crystal, space group, method, net spin moment [μ_B/atom]
hexagonal titanium aluminum carbide Ti4Al3C6, No. 194, r2SCANh, 0.00